First-principles data

CuGaTeS (space group I212121) by r²SCAN → average electronic permittivity ε_el 9.77